Simulation summary

Calculations on FeIrTa2V4 [No. 6] (uniaxial strain ∥ [010]: +1%, transverse dimensions constant) with r2SCAN yield a N(E) within ~0.2 eV of EF of 0.636 states/eV per atom, an elastic strain energy of 2.097 meV per atom and a tension-positive uniaxial stress of 4.453 GPa.
Calculations on Au4CaLa [No. 44] with LDA (VWN) yield a N(E) within ~0.2 eV of EF of 0.563 states/eV per atom.
Calculations on FeLiSe2 [No. 141] with PBEsol yield a N(E) within ~0.2 eV of EF of 0.969 states/eV per atom, a spin polarisation of the electronic states near the Fermi level of -68.65 % and a maximum local spin moment of 2.406 μ_B.
With PBEsol, we obtain for Ni5V [No. 65] a N(E) within ~0.2 eV of EF of 1.095 states/eV per atom.
With HSE03+SOC, we obtain for a (001)-oriented film of SiTaZr (film thickness ~7 Å, plane indexed on the ordered lattice, Ti replacing the outermost Zr atoms) a N(E) within ~0.2 eV of EF of 0.571 states/eV per atom.
Calculations on a (110) slab of Ba3Ca2Sr [No. 123] (6.6 Å slab) with r2SCAN yield a N(E) within ~0.2 eV of EF of 1.343 states/eV per atom.
With mBEEF, we obtain for MgTaIr2 [P4/mmm] a N(E) within ~0.2 eV of EF of 0.505 states/eV per atom and an average Fermi velocity of 6.298 10⁵ m/s.
Calculations on NiPd2Ta [No. 123] with LDA (VWN) yield a N(E) within ~0.2 eV of EF of 1.708 states/eV per atom, an average Fermi velocity of 1.838 10⁵ m/s and a maximum local spin moment of 0.000 μ_B.
Calculations on CuInSn2 [No. 123] (at the lattice parameters of Ag2CuIn) with HSE03 yield a N(E) within ~0.2 eV of EF of 0.359 states/eV per atom.
With r2SCAN+SOC, we obtain for Au6LuY [No. 25] a N(E) within ~0.2 eV of EF of 0.328 states/eV per atom.
With OFR2, we obtain for AlMo3Nb3Sn [No. 146] a N(E) within ~0.2 eV of EF of 0.680 states/eV per atom.
Calculations on TiInSn [Cmcm] with r2SCAN yield a N(E) within ~0.2 eV of EF of 0.538 states/eV per atom.
With r2SCAN+D3(BJ), we obtain for ClPTa [No. 8] a N(E) within ~0.2 eV of EF of 0.268 states/eV per atom.
Calculations on rhombohedral P (under uniaxial strain of +0.5% in the [1-100] direction) with PBEsol+D3(BJ) yield a N(E) within ~0.2 eV of EF of 0.185 states/eV per atom and an average Fermi velocity of 6.346 10⁵ m/s.
Calculations on HfCu2 [P6/mmm] with r2SCAN yield a N(E) within ~0.2 eV of EF of 0.447 states/eV per atom and an average Fermi velocity of 4.753 10⁵ m/s.
With r2SCAN, we obtain for NbS3Se3Sn2 [No. 146] (external pressure of 2 GPa) (remark: doubtful: the average over energy may be far from the value at the Fermi level itself, and can even change the other way) a N(E) within ~0.2 eV of EF of 0.224 states/eV per atom.
Calculations on AlGeInTe3 [No. 156] with PBEsol yield a N(E) within ~0.2 eV of EF of 0.270 states/eV per atom, a Hill-averaged shear modulus GH of 20.45 GPa, an aggregate Young's modulus Y (VRH) of 52.98 GPa, a C11 of 78.14 GPa, a C12 of 32.29 GPa and a C13 of 32.97 GPa.
Calculations on MgSn2Y [No. 123] (shear strain of +0.75% between the [001] and [110] directions) with HISS yield a N(E) within ~0.2 eV of EF of 0.444 states/eV per atom, an average Fermi velocity of 7.231 10⁵ m/s, an elastic strain energy of 0.123 meV per atom and a tangential stress of 0.164 GPa.
With r2SCAN, we obtain for Ag2Al4CuIr [No. 156] (under uniaxial strain of +0.8% in the [11-20] direction) a N(E) within ~0.2 eV of EF of 0.225 states/eV per atom, an elastic strain energy of 0.488 meV per atom and a tension-positive uniaxial stress of 1.137 GPa.
With PBEsol, we obtain for a (11-20) slab of CrMo2N4V [No. 187] (6.9 Å slab) a N(E) within ~0.2 eV of EF of 0.688 states/eV per atom.
Calculations on Al6CoLa [No. 123] with PBEsol yield a N(E) within ~0.2 eV of EF of 0.419 states/eV per atom, a Hill-averaged shear modulus GH of 56.97 GPa, an aggregate Young's modulus Y (VRH) of 141.6 GPa, a C11 of 163.9 GPa, a C12 of 51.45 GPa and a C13 of 57.09 GPa.
With WC, we obtain for RuTiV2 [No. 216] (external pressure of 9 GPa) a N(E) within ~0.2 eV of EF of 1.095 states/eV per atom and an average Fermi velocity of 3.949 10⁵ m/s.
Calculations on NiCu3Al [I4mm] (at 2.5 GPa) with SG4 yield a N(E) within ~0.2 eV of EF of 0.433 states/eV per atom.
With LDA, we obtain for Fe3Al2Pb [P-6m2] a N(E) within ~0.2 eV of EF of 0.460 states/eV per atom, a spin polarisation of the electronic states near the Fermi level of -32.43 % and a maximum local spin moment of 1.868 μ_B.
Calculations on AlPt7 [No. 225] (at the lattice parameters of Hg7Al) with SG4 yield a N(E) within ~0.2 eV of EF of 1.885 states/eV per atom.
Calculations on NbPt [No. 221] with vdW-DF-cx yield a N(E) within ~0.2 eV of EF of 1.513 states/eV per atom and an average Fermi velocity of 4.472 10⁵ m/s.
Calculations on AgCs2F6Pb [No. 225] with PBEsol yield a N(E) within ~0.2 eV of EF of 0.149 states/eV per atom, a Hill-averaged shear modulus GH of 15.09 GPa, an aggregate Young's modulus Y (VRH) of 41.33 GPa, a C11 of 77.45 GPa, a C12 of 40.20 GPa and a C44 of 13.11 GPa.
Calculations on a two-dimensional crystal of CoFeIP with r2SCAN (remark: doubtful) yield a N(E) within ~0.2 eV of EF of 0.564 states/eV per atom.
With MS-B86bl, we obtain for Al4Co3Ru [No. 229] a N(E) within ~0.2 eV of EF of 0.220 states/eV per atom.
With r2SCAN+D3(BJ)+SOC, we obtain for the (010) surface of La5RuSn2 [Pbam] (6.2 Å film) a N(E) within ~0.2 eV of EF of 0.885 states/eV per atom.
Calculations on BaFeLaO6Ta [No. 82] with MS2 yield a N(E) within ~0.2 eV of EF of 0.367 states/eV per atom, a spin polarisation of the electronic states near the Fermi level of -100 % and a maximum local spin moment of 3.649 μ_B.
With PBEsol, we obtain for a (100) slab of Ge2TaZr2 [No. 127] (10.4 Å slab) a N(E) within ~0.2 eV of EF of 0.837 states/eV per atom.